[MACE-MPA-0 (a learned potential that was trained on PBE), at its own relaxed structure and not DFT's] B1 rubidium fluoride: unit cell volume = 187.0 Å³, number of formula units Z = 4, volume per atom = 23.38 Å³
[DFT (r2SCAN)] AlN (aluminium nitride) (Pbam): unit-cell volume (48 atoms) = 502.1 Å³, volume per atom = 10.46 Å³
[rMS-RPBEl] Ag2ZnSiSTe3 (Cm): conventional cell volume = 443.7 Å³, number of atoms in the cell = 16, volume per atom = 27.73 Å³
[PET-OMat-S (machine-learned potential)] WGeSi (I4mm): unit cell volume = 87.13 Å³, number of formula units Z = 2, volume per atom = 14.52 Å³
[DFT (PBE)] B2 YTl: unit-cell volume (2 atoms) = 54.99 Å³
[PET-MAD-S 1.6+D3(BJ) (machine-learned potential)] CdPbP2 (I-42d): unit cell volume (16 atoms) = 425.2 Å³
[PET-OMat-S (machine-learned potential)] Th2S3-type dititanium trioxide: unit cell volume = 184.1 Å³, number of formula units Z = 4
[MACE-MPA-0 (machine-learned potential)] Lu2CoRu5B4 (Cmmm): volume of the unit cell = 306.3 Å³, number of atoms in the cell = 24
[DFT (r2SCAN)] TiRuAl4 (Amm2): unit cell volume (Z = 2) = 178.2 Å³
[DFT (PBE)] Ti6GaSn (P-6m2): unit-cell volume (8 atoms) = 137.7 Å³
[DFT (r2SCAN)] Zn2Cd2SSe2Te (Amm2): unit cell volume = 420.1 Å³, number of formula units Z = 2, volume per atom = 26.26 Å³
[r2SCAN+rVV10] Sn2GeSiO8 (C2/m): cell volume V = 245.5 Å³, number of formula units Z = 2
[DFT (r2SCAN)] rock-salt scandium monobismuthide: conventional cell volume = 217.5 Å³, number of formula units Z = 4
[SevenNet-l3i5 (machine-learned potential)] Ti4Al2CN (P-3m1): unit cell volume = 109.2 Å³, number of formula units Z = 1
[DFT (r2SCAN)] La3RhIn (C2/m): cell volume (20 atoms) = 626.0 Å³
[PET-OMAD-S (machine-learned potential)] SnSi7C4Ge4 (P3m1): cell volume V (16 atoms) = 242.0 Å³
[MACE-MPA-0 (machine-learned potential)] Ni6ZnGe (P4/mmm): unit cell volume (Z = 1) = 91.25 Å³, volume per atom = 11.41 Å³
[PET-OMat-S (machine-learned potential)] Pt3Rh (Pm-3m): unit cell volume = 60.85 Å³, number of atoms in the cell = 4
[DFT (PBE)] PbSnTe2 (R-3m): cell volume V (hexagonal axes) = 410.1 Å³, number of formula units Z = 3
[DFT (PBEsol)] Ce2HfO6 (P-3m1): unit cell volume (9 atoms) = 110.9 Å³
[DFT (r2SCAN)] BaHgPdF6 (C2): cell volume (Z = 2) = 305.5 Å³, volume per atom = 16.97 Å³
[DFT (LDA)] K2BiAsSnS6 (P3): unit cell volume = 277.4 Å³, number of atoms in the cell = 11
[r2SCAN+U] NiFe3O5F (C2): cell volume = 410.8 Å³, number of atoms in the cell = 40
[DFT (r2SCAN)] Mg2VO4 (Imma): unit cell volume (Z = 4) = 293.4 Å³
[PET-OMAD-S (machine-learned potential)] TlIn (R-3m): cell volume (hexagonal axes) = 162.5 Å³, number of formula units Z = 3
[DFT (PBEsol)] Mg2GeSiN4 (I-4): unit cell volume = 178.6 Å³, number of formula units Z = 2
[RPBE+D4+SOC] Hg2Mg4Se3Te3 (P3m1): unit-cell volume = 360.6 Å³, number of atoms in the cell = 12, volume per atom = 30.05 Å³
[PET-OMAD-S (machine-learned potential)] Y6As2P3Bi (C2): unit cell volume (Z = 2) = 573.7 Å³, volume per atom = 23.90 Å³
[hybrid DFT (HSE06)] Cd2Al2SiGeN6 (P1): unit cell volume = 140.1 Å³, number of atoms in the cell = 12
[r2SCAN+rVV10] MgNi4Th6N11 (Immm): volume of the unit cell = 583.4 Å³, number of atoms in the cell = 44
[PET-OMat-S (machine-learned potential)] GdInN2 (R-3m): volume of the conventional unit cell (hexagonal axes, Z = 3) = 171.1 Å³, volume per atom = 14.26 Å³
[r2SCAN+D3(BJ)] InS (indium(II) sulfide) (R-3m): unit cell volume (hexagonal axes) = 318.1 Å³, number of formula units Z = 6, volume per atom = 26.51 Å³